crystal & space group & method & result \\
\hline
AgPa2NbO8 & I-4 & DFT (r2SCAN) & effective hole mass parallel to the ab plane 3.8 m_e; hole effective mass along the c axis 6.3 m_e \\
GdTeBr & Pmmn & r2SCAN+rVV10 & hole effective mass along [100] 0.29 m_e; b-axis hole effective mass 0.68 m_e; hole effective mass along the c axis 17 m_e \\
Rb2AgAlH6 & I4/mmm & DFT (r2SCAN) & effective hole mass parallel to the ab plane 0.42 m_e; hole effective mass along the c axis 0.71 m_e \\
C8H10BaN2O7 & C2/c & r2SCAN+rVV10 & m_h* (35° from a*) 2.6 m_e; b-axis hole effective mass 3.0 m_e; hole effective mass along a direction 21° from [10−1] 4.0 m_e \\
Rb2Zn2OS2 & C2/m & DFT (r2SCAN) & b-axis hole effective mass 0.52 m_e; hole mass 11° off the a-axis 4.5 m_e; hole effective mass m_h* at 11° from the (001) normal 6.4 m_e \\
Sm3Tb(PO4)4 & Cm & DFT (r2SCAN) & b-axis hole effective mass 2.6 m_e; [10−1] hole mass 2.8 m_e; [101] hole mass 8.5 m_e \\
Na2AgRhBr6 & R3 & r2SCAN+rVV10 & effective hole mass parallel to the ab plane 4.5 m_e; hole effective mass along the c axis 4.8 m_e \\
Ba2NpCl8 & C2/m & r2SCAN+rVV10 & m_h* (13° from a*) 24 m_e; b-axis hole effective mass 24 m_e; hole effective mass at 13° from the c axis 29 m_e \\
BiSbBr6 & C2 & r2SCAN+rVV10 & hole effective mass along a direction 2° from [101] 0.99 m_e; b-axis hole effective mass 2.9 m_e; hole effective mass along a direction 4° from [10−1] 8.8 m_e \\
Be2MnF6 & C2/c & r2SCAN+U & hole mass 6° off the a-axis 4.7 m_e; b-axis hole effective mass 5.7 m_e; hole effective mass m_h* at 6° from the (001) normal 19 m_e \\
TlSr2MnCl8 & P2/m & r2SCAN+U+rVV10 & [10−1] hole mass 0.59 m_e; b-axis hole effective mass 1.1 m_e \\
ordered Rb2Mg0.5Cd0.5Pb & C2/m & DFT (r2SCAN) & b-axis hole effective mass 0.65 m_e; hole effective mass m_h* at 18° from the (001) normal 1.4 m_e; hole mass 18° off the a-axis 3.8 m_e \\
RbIn(SeO3)2 & Pnma & DFT (r2SCAN) & hole effective mass along [100] 3.8 m_e; hole effective mass along the c axis 5.0 m_e; b-axis hole effective mass 14 m_e \\
Sr3GdSb3 & Cc & r2SCAN+rVV10 & hole mass 11° off the a-axis 0.32 m_e; b-axis hole effective mass 0.37 m_e; hole effective mass m_h* at 11° from the (001) normal 0.39 m_e \\
Sm2Mo2O7 & I41/a & r2SCAN+U & effective hole mass parallel to the ab plane 1.4 m_e; hole effective mass along the c axis 4.4 m_e \\
LiMg4Fe2H13 & P63/mmc & DFT (r2SCAN) & effective hole mass parallel to the ab plane 12 m_e; hole effective mass along the c axis 29 m_e \\
Cd2MnTe3 & P3m1 & r2SCAN+rVV10 & effective hole mass parallel to the ab plane 0.52 m_e; hole effective mass along the c axis 1.5 m_e \\
C6H10F6N2Si & P2/c & r2SCAN+rVV10 & hole mass 2° off the a-axis 3.7 m_e; hole effective mass m_h* at 2° from the (001) normal 8.8 m_e \\
BaCdAsI & R-3m & r2SCAN+rVV10 & effective hole mass parallel to the ab plane 0.73 m_e; hole effective mass along the c axis 31 m_e \\
KTcCl3 & C2/c & r2SCAN+rVV10 & hole effective mass along a direction 6° from [101] 6.0 m_e; b-axis hole effective mass 8.7 m_e; hole effective mass along a direction 3° from [10−1] 35 m_e \\
RbPbFeBr5 & C2/c & r2SCAN+U+rVV10 & b-axis hole effective mass 3.5 m_e; hole effective mass along a direction 8° from [10−1] 4.8 m_e; hole effective mass along a direction 14° from [101] 5.7 m_e \\
CaCuHg2F8 & P-1 & DFT (r2SCAN) & hole effective mass along [100] 4.4 m_e \\
ordered Rb0.5K0.5O2 & C2/m & DFT (r2SCAN) & hole effective mass along a direction 3° from [10−1] 2.5 m_e; b-axis hole effective mass 2.9 m_e; hole effective mass along a direction 3° from [101] 10 m_e \\
RaCuTe2O7 & Ama2 & DFT (r2SCAN) & hole effective mass along the c axis 2.5 m_e; hole effective mass along [100] 25 m_e \\